Computed values

Crystal & Space group & System & Theory & Remark & Result \\
\hline
tetragonal strontium magnesium molybdenum oxide & - & Sr_Mg & r²SCAN with HSE06 band edges & - & emission width at 300 K (electron capture at charge +1) 0.72 eV \\
CsAgPmCl5 & C2/c & - & r²SCAN+rVV10 shifted to the HSE06 gap & 4f levels left out & onset of direct absorption at 1 per μm 4.96 eV; theoretical onset above band gap 0.27 eV; onset of direct absorption at 10 per μm 5.42 eV; direct absorption at 589 nm 0.00 per μm; efficiency of an ideal solar cell 0.5 μm thick by direct absorption 0.0 % \\
NiMnTe & F-43m & - & r2SCAN & - & states at the Fermi level per eV per atom of its element (Ni 3d) 0.040; states at the Fermi level per eV per atom of its element (Mn 3d) 0.007; states at the Fermi level per eV per atom of its element (Te 5s) 0.001; states at the Fermi level per eV per atom of its element (Te 5p) 0.051 \\
CrRh3 & Pm-3m, cubic & parallel spin configuration & HSE06 & - & density of states within about 0.4 eV of the Fermi level 0.696 states/eV per atom; spin polarisation near the Fermi level 17.82 %; largest spin moment on one atom 3.078 μB \\
C28H24N6NiO4S4 & P-1, triclinic & - & r²SCAN+rVV10 & - & mean Bader charge (N) -1.30 e; mean Bader charge (H) 0.23 e; mean Bader charge (Ni) 0.55 e; mean Bader charge (C) 0.26 e; mean Bader charge (O) -1.23 e; mean Bader charge (S) -0.15 e \\
HfVAs & Pnma, orthorhombic & - & r2SCAN & metallic, and in good metals electrons carry most of the heat & bulk over shear modulus 1.39; longitudinal sound speed 5.06 km/s; transverse sound speed 3.07 km/s; mean sound speed 3.39 km/s; Debye temperature 399 K; minimum lattice thermal conductivity 0.98 W/(m K) \\
V3Mo3Fe & P21/m, monoclinic & - & r2SCAN & - & formation energy -0.03 eV per atom \\
hexagonal Mn3Ge & - & - & r2SCAN & - & site moments (Ge) -0.07 μB \\
Mg2AlCr3S8 & R-3m, rhombohedral & - & r2SCAN & - & vibrational free energy (50 K) 48 meV/atom; vibrational free energy (100 K) 47 meV/atom; vibrational free energy (200 K) 37 meV/atom; vibrational free energy (298 K) 17 meV/atom; vibrational free energy (600 K) -82 meV/atom; vibrational free energy (1000 K) -272 meV/atom \\
VNi2 on AlGaN2(0001) & - & - & r2SCAN & - & interface energy 1.86 J/m² \\
Sr2SnO2Se2 & C2/m, monoclinic & - & r2SCAN & - & rms displacement at 298 K (Sr, a) 0.099 Å; rms displacement at 298 K (Sr, b) 0.094 Å; rms displacement at 298 K (Sr, c) 0.099 Å; rms displacement at 298 K (Sn, a) 0.071 Å; rms displacement at 298 K (Sn, b) 0.095 Å; rms displacement at 298 K (Sn, c) 0.100 Å \\
RaGdCuO2(BO3) & P4bm, tetragonal & 155Gd Mössbauer spectrum & r2SCAN & - & isomer shift against a source in SmPd3 (Gd) 0.57 mm/s; quadrupole coupling (Gd) 2.46 mm/s; field gradient Vzz (Gd) 5.60 ×10²¹ V/m²; field gradient's asymmetry (Gd) 0.01 \\